DFT results

We ran HSE06 on Ge substituting for Nb in palmierite-type Ba3Nb2O8 (space group R-3m) (1 in 4) and found that its theoretical largest energy gap near the Fermi level is 5.183 eV, its theoretical energy separation between the highest filled and lowest empty states is 0.613 eV, its total magnetization of the cell is 1 Bohr magnetons and its max. atomic spin moment m_s is 0.478 Bohr magnetons. We ran r2SCAN on a neutral Co-on-Li antisite in Na2LiCoH6 (space group P-3m1) (60-atom cell) and found that its theoretical largest energy gap near the Fermi level is 0.906 eV and its theoretical energy separation between the highest filled and lowest empty states is 0.906 eV. When a Ga substitutional on In (GaIn) in BaInSnH (space group P3m1, No. 156) (doped with 16.7% gallium) is calculated with DSH, the theoretical largest energy gap near the Fermi level is 0.806 eV and the theoretical energy separation between the highest filled and lowest empty states is 0.806 eV. Measurements on WTe2 (1T') find a band gap of 0.06 eV (monolayer, film, epitaxial, approximate, spin-orbit gap, STS and ARPES). We ran HSE06 on Ru substituting for W in 2H-WTe2 (space group P63/mmc) (12.5% Ru) and found that its theoretical largest energy gap near the Fermi level is 0.683 eV and its theoretical energy separation between the highest filled and lowest empty states is 0.683 eV. When a Na substitutional on Ag (NaAg) (site 2 of 2) in Ag3AsS4 (space group Pmn21, No. 31) (1 of 12 replaced) is calculated with HISS, the theoretical largest energy gap near the Fermi level is 2.363 eV and the theoretical energy separation between the highest filled and lowest empty states is 2.363 eV. We ran r2SCAN on a Cd substitutional on Al (CdAl) (site 2 of 2) in Al2B4N5As (space group R3, No. 146) (1 of 8 replaced) and found that its theoretical largest energy gap near the Fermi level is 3.124 eV and its theoretical energy separation between the highest filled and lowest empty states is 0.321 eV. When a Ta substitutional on Nb (TaNb) in Nb3Sb2Te5 (space group I-43m, No. 217) (1 of 12 replaced) is calculated with CAM-B3LYP (remark: doubtful: the step to a band edge, which was taken from another method's bands, may not hold here), the theoretical largest energy gap near the Fermi level is 3.579 eV and the theoretical energy separation between the highest filled and lowest empty states is 3.579 eV. When scheelite SrWO4 (space group I41/a) is calculated with TASK, the theoretical largest energy gap near the Fermi level is 5.437 eV and the theoretical energy separation between the highest filled and lowest empty states is 5.437 eV. When a neutral missing In atom (VIn) (site 2 of 6) in In6AlPSb6 (space group P1, No. 1) (28-atom simulation cell) is calculated with HSE06, the theoretical largest energy gap near the Fermi level is 0.452 eV and the theoretical energy separation between the highest filled and lowest empty states is 0.000 eV. We ran HSE06 on a neutral missing As atom (VAs) (8-fold site) in RbBe4As3 (space group P4/mmm, No. 123) (64-atom simulation cell) and found that its theoretical largest energy gap near the Fermi level is 0.962 eV, its theoretical energy separation between the highest filled and lowest empty states is 0.000 eV, its total magnetization of the cell is 1 Bohr magnetons and its max. atomic spin moment m_s is 0.036 Bohr magnetons. When SnSi5C6 (space group Pmm2) is calculated with HSE06, the theoretical largest energy gap near the Fermi level is 1.641 eV and the theoretical energy separation between the highest filled and lowest empty states is 1.641 eV. We ran LDA on a S substitutional on O (SO) in CsO (space group Cmce, No. 64) (1 of 16 replaced) and found that its theoretical largest energy gap near the Fermi level is 1.574 eV and its theoretical energy separation between the highest filled and lowest empty states is 1.574 eV. We ran HSE06 on Br substituting for Se (site 3 of 4) in MgZnSSe (space group Pm) (12.5% Br) and found that its theoretical largest energy gap near the Fermi level is 2.762 eV and its theoretical energy separation between the highest filled and lowest empty states is 0.000 eV. When K2H4CdCr2O10 (space group P-1, No. 2) is calculated with LDA, the theoretical largest energy gap near the Fermi level is 2.754 eV and the theoretical energy separation between the highest filled and lowest empty states is 2.754 eV. When neutral Al on the Mg site (AlMg) in Mg3Al2Se6 (space group R3, No. 146) (33-atom simulation cell) is calculated with rSCAN, the theoretical largest energy gap near the Fermi level is 2.073 eV and the theoretical energy separation between the highest filled and lowest empty states is 0.181 eV. We ran PBEsol on a neutral missing Ge atom (VGe) (site 3 of 5) in ordered Si0.5Ge2.5N4 (space group Pm, No. 6) (28-atom simulation cell) and found that its theoretical largest energy gap near the Fermi level is 1.684 eV and its theoretical energy separation between the highest filled and lowest empty states is 0.000 eV.